Cu2Ge3O8 (C2/m, monoclinic) (calculated at 600 K) was studied in DFT-r2SCAN, where its lattice thermal conductivity equals 5.2 W m-1 K-1, its κL (isotopically pure) equals 5.3 W m-1 K-1, its lattice thermal conductivity at a grain size of 100 nm equals 4.0 W m-1 K-1, its thermal diffusivity due to phonons equals 1.4 mm²/s, its constant-volume heat capacity equals 3.67 MJ/(m³ K) and its heat-capacity-weighted relative anharmonic linewidth (% of phonon frequency) equals 4.1.
Within r2SCAN+rVV10, γ-zinc chloride (calculated at 300 K) is found to have a lattice thermal conductivity of 2.8 W m-1 K-1, a κL (isotopically pure) of 2.9 W m-1 K-1, a lattice thermal conductivity at a grain size of 100 nm of 2.4 W m-1 K-1, a thermal diffusivity due to phonons of 1.7 mm²/s, a constant-volume heat capacity of 1.63 MJ/(m³ K) and a heat-capacity-weighted relative anharmonic linewidth (% of phonon frequency) of 2.5.